HfZrNb2N4 (space group P-6m2), on the lattice of HfTaNb2N4 by PBEsol → avg. NN distance rNN 2.191 Å, avg. NN distance at the Zr site (6 neighbors) 2.250 Å
La2CrMoO6 (space group I4/m, #87) by PBE → ρ_calc 6.95 g/cc, ΔE vs. competing phases 122 meV per atom, cohesion energy 6.35 eV per atom
Zr4Rh5Sn4 (space group P-43m, #215) by r2SCAN → ρ_calc 8.73 g/cc, cohesion energy 5.67 eV per atom, total density of states (TDOS) at EF 0.81 per eV per atom
Ag2PbBr4 (space group I4/mmm, #139) by r2SCAN → volume per atom 29.2 Å3/atom